| Formula | Symmetry | System | Theory | D$_{calc}$ [g/cm³] | Crystal binding energy relative to isolated atoms [eV atom⁻¹] |
|---|---|---|---|---|---|
| SrBS3 | P-1 | no spin | r²SCAN | 2.84 | 4.57 |